Simulation summary

| crystal | space group | system | functional | remark | surface ionization potential (IP) [eV] |
|---|---|---|---|---|---|
| Tm2(C2O4)3·6H2O (1-10) | P-1 | terminated by 3 H over OH2 (out of O3H2), H, 2 O, 2 O (out of O3H2) and C, from the bulk band edges | HSE06 | 4f levels left out | 7.11 |
| In3GaPAs3 | P3m1 | (11-20) surface, 4.2 Å film | HISS | - | 6.12 |
| AgVP2S6 | P2/c | (010) surface, ending in Ag over 2 S, from the bulk band edges | r2SCAN+rVV10 | - | 5.70 |
| SrErCuS3 (130) | Cmcm | terminated by Cu over SrS, from the bulk band edges | HSE06 | 4f levels left out | 4.72 |
| Sn3GeSSe7 | Cm | sheet, 2 layers | HSE06+D3 | doubtful | 6.41 |
| KTb2CuS4 (001) | Cmcm | terminated by S over Tb, from the bulk band edges | r2SCAN | 4f levels left out | 5.15 |
| KCr5S8 (010) | C2/m | terminated by KCr5S8 over KCr5S8, from the bulk band edges | r2SCAN | - | 5.37 |
| Rb5InPb8 (01-12) | R-3m | terminated by RbPb over Rb, from the bulk band edges | HSE06 | - | 2.30 |
| barite-type BaCrO4 (100) | - | terminated by BaO over O, from the bulk band edges | r2SCAN | - | 6.08 |
| AlO(OH) | Cmc21 | (010) surface | r2SCAN+rVV10 | - | 5.97 |
| dolomite-type SrSn(BO3)2 (0001) | R-3 | terminated by a half-occupied layer of Sr over BO3, from the bulk band edges | r2SCAN | - | 4.41 |
| K2CoCl4 | P21/c | (010) surface, ending in Cl over KCl, from the bulk band edges | r2SCAN+U+rVV10 | - | 7.08 |
| Pd3PtS4 (101) | P42/m | terminated by Pd over 2 S, from the bulk band edges | HSE06 | - | 5.96 |
| SiTe4O4F20 (110) | I-4 | - | r2SCAN+rVV10 | - | 10.21 |
| SrGa2O4 (010) | P21/m | - | r2SCAN | - | 5.04 |
| K2PdCl4 (100) | P4/mmm | terminated by a half-occupied layer of K over 2 Cl, from the bulk band edges | HSE06 | - | 5.67 |
| Ge7Si25 (02-3) | P1 | terminated by Ge2Si14 over Ge5Si11, from the bulk band edges | HSE06 | - | 5.22 |
| AgCuZnSiTe4 (001) | I-4 | terminated by Ag (out of AgCu) over 2 Te, from the bulk band edges | r2SCAN+rVV10 | - | 4.41 |
| LaY(AsO4)2 (101) | I-4 | terminated by La over O, from the bulk band edges | HSE06 | - | 6.19 |
| Y2OBr2 | C2/m | sheet, 2 layers | HSE06+D3(BJ) | doubtful: this k-mesh is coarse for a metal | 4.43 |
| chalcopyrite CuGaSe2 (102) | - | terminated by CuGaSe2 over CuGaSe2, from the bulk band edges | HSE06 | - | 5.59 |
| Ni2Cr2Ti2O9 | P-3c1 | (01-12) surface | r2SCAN+U | - | 5.67 |
| CaInAlS4 | Cmcm | (010) surface, ending in 2 S over InAl, from the bulk band edges | HSE06 | - | 7.49 |
| Sr2CoTaO6 (100) | Fm-3m | terminated by CoTaO4 over Sr2O2, from the bulk band edges | r2SCAN+U | - | 6.43 |